formula  space group  theory  result
Ba3Sb2O8  #166  r²SCAN with spin–orbit coupling  VB spin splitting 0.00 meV; spin-splitting parameter α of the valence band 0.00 eV Å; spin-splitting energy ΔE (CB) 0.00 meV; conduction band spin splitting parameter α_c 0.00 eV Å
La4ScAg  P4/mmm  DFT (r2SCAN)  σ_abs/V for a small spherical nanoparticle in water at λ = 400–700 nm 19 μm²/μm³; σ_abs/V for a small spherical nanoparticle in water at λ = 700–1350 nm 4.1 μm²/μm³
Ni5MgB2  #71  DFT (r2SCAN)  ρλ along the worst axis 15.9 ×10⁻¹⁶ Ω m²
HfPd2Sb  #123  DFT (r2SCAN)  EFG tensor eigenvalue V_zz for Pd -7.85 ×10²¹ V/m²; Pd quadrupolar asymmetry parameter η_Q 0.00; Pd quadrupolar coupling constant C_Q (absolute value) 125 MHz; Pd NQR frequency ν_NQR (highest line) 37.6 MHz; EFG tensor eigenvalue V_zz for Hf 3.67 ×10²¹ V/m²; Hf quadrupolar asymmetry parameter η_Q 0.00